CHGNet 0.3.0 (machine-learned potential) predicts that Ruddlesden-Popper Ba2ZrO4 (space group I4/mmm) has a unit cell volume of 246.0 Å³ and a number of atoms in the cell of 14.
PET-OMAD-S (machine-learned potential) gives GaAlP2 (space group P3m1) a volume of the conventional unit cell of 162.4 Å³, a number of formula units Z of 2 and a volume per atom of 20.30 Å³.